Computed values

Formula, Space group, Theory, Remark, Result
TaAg, P4/nmm, r²SCAN, -, volume of the conventional unit cell (4 atoms) 70.88 Å³
SrZrO3, P21/m, r²SCAN, -, volume of the conventional unit cell 186.6 Å³; number of atoms in the cell 10; volume per atom 18.66 Å³
Ca3Ag2Sn, P4/mmm, HSE, -, volume of the conventional unit cell 161.0 Å³; number of atoms in the cell 6
Ca3Zn4, Immm, PET-MAD-S 1.6 (machine-learned potential), -, volume of the conventional unit cell 340.1 Å³; number of formula units Z 2; volume per atom 24.29 Å³
Ag2MgSnS3Se, Cm, HSE, -, volume of the conventional unit cell 398.5 Å³; number of atoms in the cell 16; volume per atom 24.90 Å³
AgCu3O4, P42/m, r2SCAN+U, -, volume of the conventional unit cell (Z = 2) 174.4 Å³
Ta4TiVO12, Cm, GGA-PBEsol, doubtful, volume of the conventional unit cell 406.6 Å³; number of atoms in the cell 36; volume per atom 11.29 Å³
Sb2SeTe2, P-1, rev-vdW-DF2, -, volume of the conventional unit cell 462.3 Å³; number of atoms in the cell 15
Cd4SiS6, Cc, GGA-PBEsol, -, volume of the conventional unit cell 992.4 Å³; number of formula units Z 4
Rh4GeTe3, Cmcm, r²SCAN, -, volume of the conventional unit cell (Z = 4) 606.4 Å³
Co7Rh, Amm2, GGA-PBEsol, -, volume of the conventional unit cell (Z = 2) 173.3 Å³
V2Co2B6H, Amm2, r²SCAN, -, volume of the conventional unit cell (Z = 2) 158.4 Å³
Ca2IrO4, I4/mmm, r2SCAN+D3(BJ), -, volume of the conventional unit cell 176.3 Å³; number of formula units Z 2
Li3BiBr6, R3, r²SCAN, -, volume of the conventional unit cell (hexagonal axes) 802.2 Å³; number of atoms in the cell 30; volume per atom 26.74 Å³
Zr2Pt2GaBi, I-42d, PET-OMat-S (machine-learned potential), -, volume of the conventional unit cell (24 atoms) 520.5 Å³
BiCuSeO, P4/nmm, GGA-PBEsol, -, volume of the conventional unit cell 135.1 Å³; number of atoms in the cell 8